We ran r2SCAN+rVV10 with HSE06 band edges on rhombohedral Sr$_{2}$NI(10$\bar{1}$1) covered by cubic LiBr(100) and found that its VBM of the film relative to the substrate is -3.13 eV and its CBM of the film relative to the substrate is 0.207 eV.

We ran r2SCAN+rVV10 with HSE06 band edges on cubic Rb$_{3}$AuO(110) covered by cubic PbTe(110), coincidence cell 2 and found that its VBM of the film relative to the substrate is 0.106 eV and its CBM of the film relative to the substrate is -0.481 eV.

When cubic InP(111)B covered by cubic Na$_{2}$S(111), coincidence cell 2 is calculated with r2SCAN+rVV10 with HSE06 band edges, the VBM of the film relative to the substrate is -1.76 eV and the CBM of the film relative to the substrate is 0.444 eV.

We ran HSE06 on I-42d ZnGeAs2(110) on F-43m ZnSe(110) (remark: not checked against measurements) and found that its VBM of the film relative to the substrate is 1.03 eV and its CBM of the film relative to the substrate is -0.27 eV.

When cubic CuBr(110) covered by tetragonal AlInAs$_{2}$(100) [zincblende (110)] is calculated with HSE06 (remark: not checked against measurements), the VBM of the film relative to the substrate is 0.70 eV and the CBM of the film relative to the substrate is -0.07 eV.

We ran r2SCAN+rVV10 with HSE06 band edges on tetragonal BaSrTi$_{2}$O$_{6}$(110) [perovskite (100)] covered by orthorhombic ZnSb(100) and found that its VBM of the film relative to the substrate is 2.04 eV.

We ran r2SCAN+rVV10 with HSE06 band edges on Pna21 BeSiN2(100) on I41/amd ZrSiO4(110) and found that its VBM of the film relative to the substrate is 3.50 eV and its CBM of the film relative to the substrate is 3.51 eV.

We ran r2SCAN+rVV10 with HSE06 band edges on tetragonal BaSe$_{3}$(101) covered by rhombohedral Ge$_{4}$As$_{2}$Te$_{7}$(0001) and found that its VBM of the film relative to the substrate is 0.815 eV and its CBM of the film relative to the substrate is -0.878 eV.

When orthorhombic Sb$_{2}$S$_{3}$(100) covered by orthorhombic BaAu$_{2}$P$_{4}$(111) is calculated with r2SCAN+rVV10 with HSE06 band edges, the VBM of the film relative to the substrate is 1.04 eV and the CBM of the film relative to the substrate is 0.02 eV.

When cubic Si(110) covered by cubic AlAs(110) is calculated with r2SCAN+rVV10 with HSE06 band edges, the VBM of the film relative to the substrate is -0.554 eV and the CBM of the film relative to the substrate is 0.310 eV.

When cubic TbNiSb(110) covered by cubic KCl(100), coincidence cell 3 is calculated with r2SCAN+rVV10 with HSE06 band edges (remark: 4f levels left out), the VBM of the film relative to the substrate is -4.67 eV and the CBM of the film relative to the substrate is 1.47 eV.

We ran r2SCAN+rVV10 with HSE06 band edges on cubic Sc$_{2}$O$_{3}$(100) covered by cubic CaO(100) and found that its VBM of the film relative to the substrate is 0.69 eV and its CBM of the film relative to the substrate is 0.32 eV.